Calculations on Li8TiS6 (P63cm) with r²SCAN yield a cell volume of 545.7 Å³, a number of atoms in the cell of 30 and a volume per atom of 18.19 Å³.